DFT results

Formula, Symmetry, Method, Result
Hf3Ti2Zn, Cmmm, r2SCAN, mean Bader charge (Hf) 0.20 e; mean Bader charge (Ti) 0.37 e; mean Bader charge (Zn) -1.35 e
Pt2TaGa, P6_3/mmc, r2SCAN, mean Bader charge (Pt) -1.20 e; mean Bader charge (Ta) 1.71 e; mean Bader charge (Ga) 0.69 e